Simulation summary

We ran r2SCAN meta-GGA on Cu3Au-type TiPt3 and found that its λ is 0.10, its share of the total EPC constant due to the three lowest-frequency phonon branches is 30 %, its superconducting T_c is 0.00 K, its anisotropic superconducting transition temperature is 0.00 K, its electronic heat capacity coefficient renormalised by electron-phonon coupling is 2.7 mJ/(K² mol of formula units) and its DOS at E_F summed over both spin channels is 0.26 per eV per atom.
When ZrGeSb in P4/nmm is calculated with PBEsol + spin-orbit coupling, the λ is 0.31, the share of the total EPC constant due to the three lowest-frequency phonon branches is 22 %, the superconducting T_c is 0.00 K, the anisotropic superconducting transition temperature is 0.00 K, the electronic heat capacity coefficient renormalised by electron-phonon coupling is 3.1 mJ/(K² mol of formula units) and the DOS at E_F summed over both spin channels is 0.34 per eV per atom.
When Sc4RhGa12 in Im-3m is calculated with r2SCAN meta-GGA, the λ is 0.33, the share of the total EPC constant due to the three lowest-frequency phonon branches is 13 %, the superconducting T_c is 0.00 K, the anisotropic superconducting transition temperature is 0.00 K, the electronic heat capacity coefficient renormalised by electron-phonon coupling is 13 mJ/(K² mol of formula units) and the DOS at E_F summed over both spin channels is 0.25 per eV per atom.
We ran PBEsol + spin-orbit coupling on Sc5Bi4Te in I4/m and found that its λ is 0.19, its share of the total EPC constant due to the three lowest-frequency phonon branches is 12 %, its superconducting T_c is 0.00 K, its anisotropic superconducting transition temperature is 0.00 K, its electronic heat capacity coefficient renormalised by electron-phonon coupling is 9.5 mJ/(K² mol of formula units) and its DOS at E_F summed over both spin channels is 0.34 per eV per atom.
We ran PBEsol + spin-orbit coupling on SrPtSb in P-6m2 and found that its λ is 0.54, its share of the total EPC constant due to the three lowest-frequency phonon branches is 70 %, its superconducting T_c is 0.89 K, its anisotropic superconducting transition temperature is 1.0 K, its McMillan superconducting critical temperature is 1.0 K and its critical temperature T_c estimated with the Allen–Dynes equation is 1.0 K.
We ran r2SCAN meta-GGA on TaV4W in F-43m and found that its λ is 0.11, its share of the total EPC constant due to the three lowest-frequency phonon branches is 19 %, its superconducting T_c is 0.00 K, its anisotropic superconducting transition temperature is 0.00 K, its electronic heat capacity coefficient renormalised by electron-phonon coupling is 3.3 mJ/(K² mol of formula units) and its DOS at E_F summed over both spin channels is 0.21 per eV per atom.
We ran r2SCAN meta-GGA on Ba2NiSi3 in P-62m and found that its λ is 0.38, its share of the total EPC constant due to the three lowest-frequency phonon branches is 11 %, its superconducting T_c is 0.15 K, its anisotropic superconducting transition temperature is 0.15 K, its McMillan superconducting critical temperature is 0.18 K and its critical temperature T_c estimated with the Allen–Dynes equation is 0.18 K.
We ran r2SCAN meta-GGA on CuGe in P63/mmc and found that its λ is 0.61, its share of the total EPC constant due to the three lowest-frequency phonon branches is 62 %, its superconducting T_c is 1.8 K, its anisotropic superconducting transition temperature is 2.2 K, its McMillan superconducting critical temperature is 2.0 K and its critical temperature T_c estimated with the Allen–Dynes equation is 2.1 K.
When Y3MgN in Pm-3m is calculated with r2SCAN meta-GGA, the λ is 0.32, the share of the total EPC constant due to the three lowest-frequency phonon branches is 64 %, the superconducting T_c is 0.00 K, the anisotropic superconducting transition temperature is 0.00 K, the electronic heat capacity coefficient renormalised by electron-phonon coupling is 9.1 mJ/(K² mol of formula units) and the DOS at E_F summed over both spin channels is 0.59 per eV per atom.
When Ta5As4 in I4/m is calculated with PBEsol + spin-orbit coupling, the λ is 0.31, the share of the total EPC constant due to the three lowest-frequency phonon branches is 18 %, the superconducting T_c is 0.00 K, the anisotropic superconducting transition temperature is 0.00 K, the electronic heat capacity coefficient renormalised by electron-phonon coupling is 9.9 mJ/(K² mol of formula units) and the DOS at E_F summed over both spin channels is 0.35 per eV per atom.
When GeSbTe3 in R3m is calculated with PBEsol + spin-orbit coupling, the λ is 0.59, the share of the total EPC constant due to the three lowest-frequency phonon branches is 39 %, the superconducting T_c is 1.1 K, the anisotropic superconducting transition temperature is 1.2 K, the McMillan superconducting critical temperature is 1.3 K and the critical temperature T_c estimated with the Allen–Dynes equation is 1.4 K.
We ran PBEsol + spin-orbit coupling on Ca4Ir7Sb6 in Im-3m and found that its λ is 0.39, its share of the total EPC constant due to the three lowest-frequency phonon branches is 7 %, its superconducting T_c is 0.19 K, its anisotropic superconducting transition temperature is 0.22 K, its McMillan superconducting critical temperature is 0.21 K and its critical temperature T_c estimated with the Allen–Dynes equation is 0.21 K.